Task: estimate the r²SCAN with HSE06 band edges result for a Li-for-Zn substitution (LiZn) in rhombohedral ZnInPS in R3m, rhombohedral (in the growth that favours it most).
Answer: formation energy at the VBM for charge state 0 0.90 eV and formation energy at the VBM for charge state -1 0.96 eV

Q: What does r²SCAN+rVV10 with HSE06 band edges give for a missing S atom (VS) in trigonal ordered W0.5Mo0.5Se0.5S1.5 in P3m1, trigonal (site 1b at 1/3 2/3 0.43, in the growth that favours it most)?
A: The formation energy at the VBM for charge state 0 is 1.90 eV, the formation energy at the VBM for charge state -1 is 2.70 eV and the formation energy at the VBM for charge state -2 is 3.79 eV.

Task: estimate the r²SCAN with HSE06 band edges result for interstitial S in Cu10Te4S13 in Cm (in the growth that favours it most).
Answer: formation energy at the VBM for charge state +2 1.03 eV, formation energy at the VBM for charge state +1 1.07 eV and formation energy at the VBM for charge state -2 3.80 eV

Q: What does r²SCAN with HSE06 band edges give for a S-for-O substitution (SO) in monoclinic Pr2(HPO3)3·H2O in P2_1/c, monoclinic (site 4e at 0.19 0.67 0.64, in equilibrium with the phases into which the crystal would decompose) (remark: further charges may be stable)?
A: The formation energy at the VBM for charge state +2 is -1.92 eV, the formation energy at the VBM for charge state +1 is -0.60 eV and the formation energy at the VBM for charge state 0 is 0.62 eV.

Q: What does r²SCAN with HSE06 band edges give for a Cl-for-O substitution (ClO) in triclinic Au3ScO6 in P-1, triclinic (site 2i at 0.24 0.69 0.15, in equilibrium with the phases into which the crystal would decompose)?
A: The formation energy at the VBM for charge state +1 is 1.30 eV, the formation energy at the VBM for charge state 0 is 3.02 eV and the formation energy at the VBM for charge state -1 is 5.27 eV.

Task: estimate the r²SCAN+rVV10 with HSE06 band edges result for a native Sn interstitial (Sn(i)) in monoclinic TiSnO3 in P2_1/m, monoclinic (in the growth that favours it most) (remark: further charges may be stable).
Answer: formation energy at the VBM for charge state +2 0.27 eV, formation energy at the VBM for charge state +1 2.14 eV and formation energy at the VBM for charge state 0 4.36 eV

Q: What does r²SCAN with HSE06 band edges give for a native Ti interstitial (Ti(i)) in monoclinic lithium hexatitanate (Li2Ti6O13) in C2/m, monoclinic (in the growth that favours it most) (remark: further charges may be stable)?
A: The formation energy at the VBM for charge state +2 is -4.97 eV and the formation energy at the VBM for charge state +1 is -0.48 eV.

Q: What does r²SCAN with HSE06 band edges give for a N-for-Se substitution (NSe) in monoclinic ZnBe2Se3 in Cc, monoclinic (site 4a at 0.13 0.26 0.87, in the growth that favours it most)?
A: The formation energy at the VBM for charge state +1 is 3.74 eV, the formation energy at the VBM for charge state 0 is 3.00 eV and the formation energy at the VBM for charge state -1 is 3.10 eV.

Q: What does r²SCAN with HSE06 band edges give for a missing Mg atom (VMg) in monoclinic Sr2MgUO6 in P2_1/c, monoclinic (in the growth that favours it most) (remark: further charges may be stable)?
A: The formation energy at the VBM for charge state +2 is 3.01 eV, the formation energy at the VBM for charge state +1 is 3.76 eV, the formation energy at the VBM for charge state 0 is 4.81 eV, the formation energy at the VBM for charge state -1 is 5.67 eV and the formation energy at the VBM for charge state -2 is 6.78 eV.

Q: What does r²SCAN with HSE06 band edges give for F on O's site in CaGeO3 wollastonite in P-1 (site 2i at 0.23 0.64 0.54, in the growth that favours it most)?
A: The formation energy at the VBM for charge state +1 is -2.22 eV, the formation energy at the VBM for charge state 0 is 1.65 eV and the formation energy at the VBM for charge state -1 is 4.81 eV.

Task: estimate the r²SCAN with HSE06 band edges result for an O-for-N substitution (ON) in tetragonal BaHfN2 in P4/nmm, tetragonal (site 2c at 0.25 0.25 0.68, in the growth that favours it most).
Answer: formation energy at the VBM for charge state +1 -2.04 eV and formation energy at the VBM for charge state 0 0.24 eV

Q: What does r²SCAN with HSE06 band edges give for an Er-for-Cd substitution (ErCd) in tetragonal ordered CdSn0.5Ge0.5P2 in I-4, tetragonal (site 2c at 0 0.5 0.25, in the growth that favours it most)?
A: The formation energy at the VBM for charge state +1 is 0.75 eV, the formation energy at the VBM for charge state 0 is 2.13 eV and the formation energy at the VBM for charge state -1 is 4.07 eV.

Q: What does r²SCAN with HSE06 band edges give for a missing Ho atom (VHo) in orthorhombic HoMoB4 in Pbam, orthorhombic (in the growth that favours it most) (remark: further charges may be stable)?
A: The formation energy at the VBM for charge state -2 is 4.60 eV and the formation energy at the VBM for charge state -3 is 5.08 eV.

Q: What does r²SCAN with HSE06 band edges give for a native O interstitial (O(i)) in orthorhombic strontium yttrate (SrY2O4) in Cmcm, orthorhombic (in the growth that favours it most)?
A: The formation energy at the VBM for charge state +1 is 0.96 eV, the formation energy at the VBM for charge state 0 is 1.88 eV, the formation energy at the VBM for charge state -1 is 5.26 eV and the formation energy at the VBM for charge state -2 is 7.77 eV.

Q: What does r²SCAN with HSE06 band edges give for a Si-for-Ga substitution (SiGa) in orthorhombic perovskite YGaO3 (in the growth that favours it most)?
A: The formation energy at the VBM for charge state +1 is -2.53 eV and the formation energy at the VBM for charge state 0 is 3.27 eV.

Q: What does r²SCAN+rVV10 with HSE06 band edges give for a native Sr interstitial (Sr(i)) in cubic Sr3BiN in Pm-3m, cubic (in the growth that favours it most) (remark: further charges may be stable)?
A: The formation energy at the VBM for charge state +2 is 1.77 eV, the formation energy at the VBM for charge state +1 is 2.67 eV and the formation energy at the VBM for charge state 0 is 3.59 eV.